Task: estimate the PBEsol result for simple cubic Sn.
Answer: volume of the unit cell 27.91 Å³ and number of atoms in the cell 1

Task: estimate the r2SCAN result for BaNb₂O₆ (space group Cm, no. 8).
Answer: volume of the unit cell 260.3 Å³ and number of atoms in the cell 18

Q: What does HSE06 give for spinel MgRh₂O₄?
A: The volume of the unit cell (56 atoms) is 616.0 Å³.

Q: What does EAM (force field) give for WPt₃ (space group I4/mmm, no. 139)?
A: The volume of the unit cell (Z = 2) is 127.1 Å³.

Task: estimate the r2SCAN result for ordered Sc₅Ag₄Sn₀.₅Si₀.₅ (space group I4/mmm, no. 139).
Answer: volume of the unit cell 800.5 Å³, number of atoms in the cell 40 and volume per atom 20.01 Å³

Task: estimate the PBE+U result for EuW₄Si₂ (space group Pnnm, no. 58).
Answer: volume of the unit cell 527.5 Å³ and number of formula units Z 4

Task: estimate the r2SCAN result for HfCu₂Ga₃ (space group Cmmm, no. 65).
Answer: volume of the unit cell (Z = 2) 179.4 Å³ and volume per atom 14.95 Å³

Task: estimate the PBEsol result for In3AsS2 (space group Immm).
Answer: volume of the unit cell (Z = 2) 263.1 Å³

Task: estimate the HSE06 result for ordered Zn₀.₂₅Cd₀.₇₅S₀.₂₅Te₀.₇₅ (space group Cm, no. 8).
Answer: volume of the unit cell (16 atoms) 495.2 Å³

Task: estimate the HSE06 result for WC-type MoN.
Answer: volume of the unit cell (Z = 1) 19.69 Å³

Q: What does r2SCAN give for MgAl3SnN5 (space group I-4)?
A: The volume of the unit cell is 935.2 Å³ and the number of atoms in the cell is 80.

Q: What does HSE06 give for SnSiGe5C (space group Pm)?
A: The volume of the unit cell is 164.5 Å³ and the number of atoms in the cell is 8.

Task: estimate the PBEsol result for Rh₂CoNi (space group C2/m, no. 12).
Answer: volume of the unit cell 97.78 Å³ and number of atoms in the cell 8

Task: estimate the r2SCAN result for W₂CuSn (space group F4̄3m, no. 216).
Answer: volume of the unit cell (16 atoms) 257.1 Å³

Task: estimate the LDA result for Ga₂Al₂P₃Sb (space group C2, no. 5).
Answer: volume of the unit cell 346.6 Å³, number of formula units Z 2 and volume per atom 21.66 Å³

Q: What does HSE06 give for Mo₃Rh₂Co (space group P6̄m2, no. 187) (remark: doubtful)?
A: The volume of the unit cell is 84.89 Å³ and the number of atoms in the cell is 6.

Task: estimate the PBEsol result for Au₅Sb (space group R32, no. 155).
Answer: volume of the unit cell (hexagonal axes, Z = 3) 326.4 Å³

Task: estimate the r²SCAN+rVV10 result for chalcopyrite MgSnAs₂ (space group I4̄2d, no. 122).
Answer: volume of the unit cell (16 atoms) 437.6 Å³

Task: estimate the r²SCAN+U result for LiCeF₄ (space group I4₁/a, no. 88).
Answer: volume of the unit cell (24 atoms) 322.3 Å³

Q: What does PBEsol give for Mg₄Be₃S₆Se (space group R3m, no. 160)?
A: The volume of the unit cell (hexagonal axes) is 805.8 Å³, the number of atoms in the cell is 42 and the volume per atom is 19.19 Å³.

Task: estimate the r2SCAN result for Cs₂RbMg₃H₉ (space group R3̄m, no. 166).
Answer: volume of the unit cell (hexagonal axes, 45 atoms) 725.8 Å³ and volume per atom 16.13 Å³

Task: estimate the r2SCAN result for Al₃As₂Sb (space group P6₃mc, no. 186).
Answer: volume of the unit cell 299.8 Å³ and number of formula units Z 2

Task: estimate the PBEsol result for CrTiWN₃ (space group P3̄m1, no. 164).
Answer: volume of the unit cell 111.3 Å³ and number of atoms in the cell 12

Task: estimate the HSE06 result for NbCr2C2 (space group R-3m).
Answer: volume of the unit cell (hexagonal axes) 153.3 Å³, number of formula units Z 3 and volume per atom 10.22 Å³

Task: estimate the rVV10 result for Ca₂MnRe₃O₁₆ (space group Cm, no. 8).
Answer: volume of the unit cell 691.5 Å³ and number of atoms in the cell 44

Task: estimate the r2SCAN result for Li₂CaMg₃Au₆ (space group Cmmm, no. 65).
Answer: volume of the unit cell (Z = 2) 433.9 Å³

Q: What does PBE give for hexagonal TiB₂?
A: The volume of the unit cell is 25.69 Å³ and the number of formula units Z is 1.

Q: What does MACE-MPA-0 (machine-learned potential) give for BaRu₂P₂ (space group I4/mmm, no. 139)?
A: The volume of the unit cell is 203.3 Å³ and the number of formula units Z is 2.

Q: What does PBE+D3(BJ) give for Bi2Sb2As3Br3 (space group Cm)?
A: The volume of the unit cell is 564.8 Å³ and the number of atoms in the cell is 20.

Q: What does r²SCAN+rVV10 give for In2ZrSe3 (space group P21/m)?
A: The volume of the unit cell is 325.3 Å³ and the number of atoms in the cell is 12.

Task: estimate the r2SCAN result for In₂Ga₃P₃As₂ (space group R3m, no. 160).
Answer: volume of the unit cell (hexagonal axes) 702.9 Å³ and number of formula units Z 3

Task: estimate the GFN1-xTB (tight binding) result for TiSi₄C₅ (space group R3m, no. 160).
Answer: volume of the unit cell (hexagonal axes) 338.1 Å³ and number of atoms in the cell 30